formula & symmetry & method & remark & result \\
\hline
YCuSeS & P3m1 & r2SCAN + spin-orbit coupling & - & intrinsic σ/τ at 900 K 0.0020 ×10¹⁸ per Ω m s \\
barium magnesium silicide (BaMg$_{4}$Si$_{3}$) & No. 123 & HSE06 + spin-orbit coupling & - & a-axis electrical conductivity per relaxation time σ/τ of the undoped material at 300 K 34 ×10¹⁸ per Ω m s; a-axis electrical conductivity per relaxation time σ/τ of the undoped material at 600 K 39 ×10¹⁸ per Ω m s; a-axis electrical conductivity per relaxation time σ/τ of the undoped material at 900 K 47 ×10¹⁸ per Ω m s; intrinsic c-axis conductivity normalised by the relaxation time τ at 300 K 13 ×10¹⁸ per Ω m s; intrinsic c-axis conductivity normalised by the relaxation time τ at 600 K 15 ×10¹⁸ per Ω m s; intrinsic c-axis conductivity normalised by the relaxation time τ at 900 K 17 ×10¹⁸ per Ω m s \\
Y2Se3 & Fddd & r2SCAN + spin-orbit coupling & - & intrinsic σ/τ at 900 K 0.00064 ×10¹⁸ per Ω m s \\
Cu$_{2}$Ga$_{2}$TeSe$_{3}$ & No. 5 & r2SCAN + spin-orbit coupling & The undoped crystal's own electrons and holes change the coefficient by 10 μV/K or more up to 10¹⁸ per cm³ at 600 K and up to 10¹⁹ at 900 K, and the second set's often at heavier doping and lower temperature too. Those values, of which some even have their sign reversed, hang on the gap, and on giving electrons and holes the same relaxation time. r2SCAN usually makes a gap too narrow. HSE06 gives these bands a gap of 1.22 eV & intrinsic σ/τ at 300 K 4.7e-05 ×10¹⁸ per Ω m s; intrinsic σ/τ at 600 K 0.022 ×10¹⁸ per Ω m s; intrinsic σ/τ at 900 K 0.22 ×10¹⁸ per Ω m s \\
ruthenium bismuth iodide (RuBi$_{4}$I$_{2}$) & No. 87 & HSE06 + spin-orbit coupling & - & a-axis electrical conductivity per relaxation time σ/τ of the undoped material at 600 K 0.0037 ×10¹⁸ per Ω m s; a-axis electrical conductivity per relaxation time σ/τ of the undoped material at 900 K 0.089 ×10¹⁸ per Ω m s; intrinsic c-axis conductivity normalised by the relaxation time τ at 600 K 0.0041 ×10¹⁸ per Ω m s; intrinsic c-axis conductivity normalised by the relaxation time τ at 900 K 0.093 ×10¹⁸ per Ω m s \\
cubic BAs & F-43m & r2SCAN + spin-orbit coupling & - & intrinsic σ/τ at 900 K 0.0042 ×10¹⁸ per Ω m s \\
tantalum palladium sulfide (Ta$_{2}$PdS$_{6}$) & No. 12 & r2SCAN + spin-orbit coupling & The undoped crystal's own electrons and holes change the coefficient by 10 μV/K or more up to 10²⁰ per cm³ at 300 K, up to 10²⁰ at 600 K and up to 10²⁰ at 900 K, and the second set's often at heavier doping and lower temperature too. Those values, of which some even have their sign reversed, hang on the overlap, and on giving electrons and holes the same relaxation time. r2SCAN can close a real gap. HSE06 gives these bands a gap of 0.32 eV & largest principal value of the undoped σ/τ tensor at 300 K 26 ×10¹⁸ per Ω m s; largest principal value of the undoped σ/τ tensor at 600 K 47 ×10¹⁸ per Ω m s; largest principal value of the undoped σ/τ tensor at 900 K 66 ×10¹⁸ per Ω m s; σ$_{2}$/τ (undoped, 300 K) 3.2 ×10¹⁸ per Ω m s; σ$_{2}$/τ (undoped, 600 K) 5.9 ×10¹⁸ per Ω m s; σ$_{2}$/τ (undoped, 900 K) 8.3 ×10¹⁸ per Ω m s \\
AgCuIn$_{2}$Sn$_{2}$S$_{8}$ & No. 44 & r2SCAN + spin-orbit coupling & The undoped crystal's own electrons and holes change the coefficient by 10 μV/K or more up to 10¹⁸ per cm³ at 600 K and up to 10¹⁹ at 900 K, and the second set's often at heavier doping and lower temperature too. Those values, of which some even have their sign reversed, hang on the gap, and on giving electrons and holes the same relaxation time. r2SCAN usually makes a gap too narrow. HSE06 gives these bands a gap of 1.38 eV & a-axis electrical conductivity per relaxation time σ/τ of the undoped material at 600 K 0.0068 ×10¹⁸ per Ω m s; a-axis electrical conductivity per relaxation time σ/τ of the undoped material at 900 K 0.13 ×10¹⁸ per Ω m s; undoped conductivity σ along lattice vector b divided by scattering time τ at 600 K 0.010 ×10¹⁸ per Ω m s; undoped conductivity σ along lattice vector b divided by scattering time τ at 900 K 0.17 ×10¹⁸ per Ω m s; intrinsic c-axis conductivity normalised by the relaxation time τ at 600 K 0.0077 ×10¹⁸ per Ω m s; intrinsic c-axis conductivity normalised by the relaxation time τ at 900 K 0.15 ×10¹⁸ per Ω m s \\
Ba-Sr-Mg-Bi compound BaSrMgBi$_{2}$ & No. 36 & HSE06 + spin-orbit coupling & - & intrinsic σ/τ at 300 K 0.0020 ×10¹⁸ per Ω m s; intrinsic σ/τ at 600 K 0.12 ×10¹⁸ per Ω m s; intrinsic σ/τ at 900 K 0.61 ×10¹⁸ per Ω m s \\
Nb-Fe-Pd-Sn compound Nb$_{2}$FePdSn$_{2}$ & No. 122 & r2SCAN + spin-orbit coupling & The undoped crystal's own electrons and holes change the coefficient by 10 μV/K or more up to 10¹⁹ per cm³ at 600 K and up to 10²⁰ at 900 K, and the second set's often at heavier doping and lower temperature too. Those values, of which some even have their sign reversed, hang on the gap, and on giving electrons and holes the same relaxation time. HSE06 gives these bands a gap of 0.81 eV & a-axis electrical conductivity per relaxation time σ/τ of the undoped material at 600 K 0.035 ×10¹⁸ per Ω m s; a-axis electrical conductivity per relaxation time σ/τ of the undoped material at 900 K 0.50 ×10¹⁸ per Ω m s; intrinsic c-axis conductivity normalised by the relaxation time τ at 600 K 0.013 ×10¹⁸ per Ω m s; intrinsic c-axis conductivity normalised by the relaxation time τ at 900 K 0.20 ×10¹⁸ per Ω m s \\
TiS3 & P21/m & r2SCAN + spin-orbit coupling & The undoped crystal's own electrons and holes change the coefficient by 10 μV/K or more up to 10¹⁹ per cm³ at 600 K and up to 10¹⁹ at 900 K, and the second set's often at heavier doping and lower temperature too. Those values hang on the gap, and on giving electrons and holes the same relaxation time. r2SCAN usually makes a gap too narrow. HSE06 gives these bands a gap of 1.08 eV & intrinsic σ/τ at 300 K 0.00020 ×10¹⁸ per Ω m s; intrinsic σ/τ at 600 K 0.060 ×10¹⁸ per Ω m s; intrinsic σ/τ at 900 K 0.50 ×10¹⁸ per Ω m s \\
HfZr$_{2}$Ni$_{3}$PdAs$_{4}$ & No. 6 & HSE06 + spin-orbit coupling & - & intrinsic σ/τ at 300 K 29 ×10¹⁸ per Ω m s; intrinsic σ/τ at 600 K 31 ×10¹⁸ per Ω m s; intrinsic σ/τ at 900 K 33 ×10¹⁸ per Ω m s \\
ordered Sr$_{0.75}$Ca$_{0.25}$Te & No. 65 & r2SCAN + spin-orbit coupling & - & a-axis electrical conductivity per relaxation time σ/τ of the undoped material at 900 K 0.00012 ×10¹⁸ per Ω m s; undoped conductivity σ along lattice vector b divided by scattering time τ at 900 K 0.00012 ×10¹⁸ per Ω m s; intrinsic c-axis conductivity normalised by the relaxation time τ at 900 K 0.00012 ×10¹⁸ per Ω m s \\
SrPdSi & P213 & HSE06 + spin-orbit coupling & - & intrinsic σ/τ at 300 K 150 ×10¹⁸ per Ω m s; intrinsic σ/τ at 600 K 150 ×10¹⁸ per Ω m s; intrinsic σ/τ at 900 K 150 ×10¹⁸ per Ω m s \\
β-GaSe & No. 194 & r2SCAN + spin-orbit coupling & - & a-axis electrical conductivity per relaxation time σ/τ of the undoped material at 900 K 0.00077 ×10¹⁸ per Ω m s; intrinsic c-axis conductivity normalised by the relaxation time τ at 900 K 0.0015 ×10¹⁸ per Ω m s \\
dysprosium molybdenum boride (DyMoB$_{4}$) & No. 55 & HSE06 & - & intrinsic c-axis conductivity normalised by the relaxation time τ at 300 K 0.00051 ×10¹⁸ per Ω m s; intrinsic c-axis conductivity normalised by the relaxation time τ at 600 K 0.20 ×10¹⁸ per Ω m s; intrinsic c-axis conductivity normalised by the relaxation time τ at 900 K 1.8 ×10¹⁸ per Ω m s \\